We ran r2SCAN+rVV10 on Tl3Sc3TiSe8 (R-3m) and found that its unit cell volume (hexagonal axes, Z = 3) is 1186 Å³.

We ran MACE-MPA-0 (machine-learned potential) on InGaPSb (Pm) and found that its unit cell volume (16 atoms) is 448.5 Å³ and its volume per atom is 28.03 Å³.

When Cs2VW3O12 (R-3m) is calculated with r2SCAN+U, the unit-cell volume (hexagonal axes) is 804.6 Å³, the number of formula units Z is 3 and the volume per atom is 14.90 Å³.

We ran DFT-PBE on Sn2ZrTiO6 (Amm2) and found that its cell volume V is 291.2 Å³, its number of atoms in the cell is 20 and its volume per atom is 14.56 Å³.

When Y3HfO (Pm-3m) is calculated with MACE-MPA-0 (machine-learned potential), the unit cell volume is 113.5 Å³ and the number of atoms in the cell is 5.

We ran HISS on Cu3Au-type VIr3 and found that its unit cell volume (Z = 1) is 53.80 Å³ and its volume per atom is 13.45 Å³.

When ScSbTe (P4/nmm) is calculated with DFT (r2SCAN), the conventional cell volume is 153.2 Å³ and the number of formula units Z is 2.

When Nb2MoRu (P4/mmm) is calculated with DFT (r2SCAN), the cell volume (Z = 1) is 64.92 Å³ and the volume per atom is 16.23 Å³.

We ran DFT (r2SCAN) on HfMoN (P4/nmm) and found that its unit-cell volume is 78.78 Å³ and its number of formula units Z is 2.

When W2Cu5Pt7Ni2 (I-42m) is calculated with DFT-PBEsol, the unit cell volume (32 atoms) is 429.6 Å³.

When IrRu (I41/amd) is calculated with MS-B86bl, the cell volume V (Z = 4) is 109.6 Å³ and the volume per atom is 13.69 Å³.

We ran DFT (r2SCAN) on KHf2SbS6 (P-31m) and found that its conventional cell volume (Z = 1) is 283.5 Å³.